Calculated properties

Ta6Ru5Rh (space group C2/m, #12) by GGA-PBEsol => conventional cell volume 372.1 Å³, number of formula units Z 2
Hf3VN (space group Pm-3m, #221) by GGA-PBEsol => conventional cell volume (5 atoms) 82.40 Å³
SnSiO4 (space group I41md, #109) by GGA-PBEsol => conventional cell volume 240.9 Å³, number of formula units Z 4
MgAl2B6 (space group P6/mmm, #191) by SevenNet-l3i5 (machine-learned potential) => conventional cell volume 80.15 Å³, number of formula units Z 1
W3Ti2 (space group C2/m) by PET-MAD-S 1.6 (machine-learned potential) => conventional cell volume (Z = 2) 160.5 Å³
Cs2KCoCl6 (space group Immm, #71) by r²SCAN+U+rVV10 => conventional cell volume (20 atoms) 593.4 Å³
CaMg2Ge2 (space group I4/mmm, #139) by DFT-LDA => conventional cell volume 211.0 Å³, number of atoms in the cell 10
FeCr3S6 (space group P-1) by r2SCAN meta-GGA => conventional cell volume 362.0 Å³, number of atoms in the cell 20, volume per atom 18.10 Å³
Mg13TlPb5 (space group Pmmm, #47) by r2SCAN meta-GGA => conventional cell volume 489.6 Å³, number of atoms in the cell 19
InAlO2 (space group R-3m) by GGA-PBEsol => conventional cell volume (hexagonal axes, 12 atoms) 140.6 Å³, volume per atom 11.72 Å³
Pd8Zn3 (space group C2/m, #12) by r2SCAN meta-GGA => conventional cell volume (22 atoms) 320.7 Å³
cubic perovskite LiEuH3 by HSE06 hybrid DFT => conventional cell volume (Z = 1) 52.80 Å³
Mg(N3)2 (space group Ama2, #40) by r2SCAN meta-GGA => conventional cell volume 560.6 Å³, number of formula units Z 4
SnSi3CGe3 (space group P3m1) by GGA-PBEsol => conventional cell volume (Z = 1) 158.4 Å³
ThRhAs (space group P63/mmc) by r2SCAN meta-GGA => conventional cell volume (12 atoms) 250.3 Å³
MoGeSi (space group Cmcm) by DFT-LDA => conventional cell volume (Z = 4) 166.4 Å³
Fe2Ni (space group P-3m1, #164) by GGA-PBEsol => conventional cell volume 33.02 Å³, number of formula units Z 1
NaSrAlP2 (space group P21/c, #14) by GGA-PBE => conventional cell volume 468.6 Å³, number of formula units Z 4, volume per atom 23.43 Å³
CoZn2Si (space group P21, #4) by r2SCAN meta-GGA => conventional cell volume 984.0 Å³, number of atoms in the cell 80
ScMg2Ni (space group Cmcm) by r2SCAN meta-GGA => conventional cell volume (Z = 4) 303.7 Å³, volume per atom 18.98 Å³
Mn2As5P3 (space group P1) by r2SCAN meta-GGA => conventional cell volume 166.9 Å³, number of formula units Z 1, volume per atom 16.69 Å³
Cs2AuBr (space group R3m, #160) by r2SCAN meta-GGA => conventional cell volume (hexagonal axes) 580.6 Å³, number of formula units Z 3
Ta2NbIr3Ga3 (space group Ama2, #40) by r2SCAN meta-GGA => conventional cell volume 556.9 Å³, number of atoms in the cell 36
Zn2Hg2SSe3 (space group P3m1, #156) by r2SCAN meta-GGA => conventional cell volume 201.5 Å³, number of formula units Z 1
PbCr2Se4 (space group P2/m) by r2SCAN meta-GGA => conventional cell volume (Z = 1) 169.4 Å³
RbKPb2Sb2 (space group P3m1, #156) by r²SCAN+SOC => conventional cell volume 236.7 Å³, number of atoms in the cell 6
Cr2AsP7 (space group Cc, #9) by GGA-PBE => conventional cell volume 631.2 Å³, number of formula units Z 4
Ti3WRu3Co (space group P4mm, #99) by DFT-LDA (remark: doubtful) => conventional cell volume 107.8 Å³, number of formula units Z 1
TiRh2Al3 (space group P4/mmm, #123) by r2SCAN meta-GGA => conventional cell volume (Z = 1) 85.14 Å³
Sr2FeTaO6 (space group P4/mmm) by mBEEF => conventional cell volume 127.7 Å³, number of atoms in the cell 10
NiAs-type PtSn (space group P63/mmc, #194) by optB88-vdW => conventional cell volume 83.60 Å³, number of atoms in the cell 4
Mn2CoNi9 (space group P-3m1) by r2SCAN meta-GGA => conventional cell volume 132.0 Å³, number of formula units Z 1, volume per atom 11.00 Å³